Computed values

With DFT-r2SCAN, we obtain for rhombohedral Tl2NpW3O12 (thallium neptunium tungsten oxide) in R-3m a formation energy of -2.30 eV per atom. Calculations on Al3N2As in Cm with DFT-PBEsol yield a lowest optical phonon at the zone centre (negative if imaginary) of 78.77 cm⁻¹. With SevenNet-0 (machine-learned potential), we obtain for hexagonal RbAcTe2 (rubidium actinium telluride) in P6_3/mmc (remark: without LO-TO splitting) a highest zone-center phonon of 105 cm⁻¹. With r2SCAN+D4, we obtain for 87R-carborundum ((0001) in-plane biaxial strain of +0.8%) an energy relative to the unstrained cell of 2.540 meV/atom and a mean in-plane stress, positive in tension of 4.880 GPa. With r2SCAN+U, we obtain for K2NpO4 in I4/mmm a shear modulus of 30 GPa and a Young's modulus of 79 GPa. With DFT-HSE06, we obtain for monoclinic Ba4LaO(BO3)3 in Cm a calculated least direct gap of 5.47 eV. With r2SCAN+rVV10, we obtain for a c-BN (110)/Ge (111) junction, lattice match 2 a work of separation of 1.00 J/m², a shortest distance across of 2.18 Å and an interface dipole of 0.136 eV. Calculations on MgNi2O4 in I41/a with DFT-r2SCAN yield a volume of 9.9 Å³ per atom.